Ba2CaH6 (P-62m), element: H, temperature: 600, vacancies: 2 by PET-MAD corrected by r2SCAN, by classical dynamics -> log₁₀ D*(H) (value or upper bound, 600 K, 2% H vacancies, MD with a DFT-corrected MLIP) -5.72 cm²/s, log₁₀ σ_H (ionic, 600 K, 2% of H sites vacant, value or upper limit) -0.49 log₁₀ of S/cm